Simulation summary

Task: estimate the DFT-r2SCAN result for NbO₂ in I4₁/a, no. 88.
Answer: cell volume (Z = 16) 562.6 Å³

Q: What does DFT-PBEsol give for L12 Ti₃Al?
A: The volume of the conventional unit cell (Z = 1) is 64.25 Å³.

Task: estimate the DFT-r2SCAN result for Ti2Mo3 in R-3m.
Answer: unit cell volume (hexagonal axes) 236.4 Å³, number of atoms in the cell 15 and volume per atom 15.76 Å³

Q: What does rVV10 give for VSnTaS₆ in P3m1, no. 156?
A: The cell volume is 185.2 Å³ and the number of formula units Z is 1.